Q: What does DFT-LDA give for ZrTiO4 in I-4m2?
A: The cell volume V is 150.1 Å³ and the number of atoms in the cell is 12.

Q: What does r²SCAN give for Co2GaB in Cmcm, No. 63?
A: The cell volume V is 162.1 Å³ and the number of atoms in the cell is 16.

Task: estimate the SevenNet-0 (machine-learned potential) result for BaGa2HfO6 in I-42m, No. 121.
Answer: cell volume V (Z = 2) 239.0 Å³

Task: estimate the GGA-PBEsol result for Al2GaAs3 in P3m1, No. 156.
Answer: cell volume V (12 atoms) 274.1 Å³ and volume per atom 22.84 Å³

Task: estimate the MACE-MPA-0 (machine-learned potential) result for Ni7GeSi6 in P4/mmm, No. 123.
Answer: cell volume V 162.7 Å³ and number of atoms in the cell 14

Q: What does GGA-PBEsol give for orthorhombic ZnSnN2 in Pna21?
A: The cell volume V (Z = 4) is 214.6 Å³.

Q: What does PET-OMat-S (machine-learned potential) give for MnFeO3 in R3c, No. 161?
A: The cell volume V (hexagonal axes, 30 atoms) is 320.2 Å³.

Q: What does GGA-PBEsol give for InP in P6_3/mmc, No. 194?
A: The cell volume V is 82.35 Å³ and the number of formula units Z is 2.